Calculated properties

Q: What does r2SCAN+rVV10 shifted to the HSE06 gap give for Ba3Al2S6 in C2/c?
A: The long-wavelength refractive index is 2.13, the electronic dielectric constant is 4.53, the real refractive index (589 nm) is 2.20, the zero-frequency electronic birefringence Δn(0) is 0.052, the Δn at 589 nm is 0.059 and the Abbe number is 22.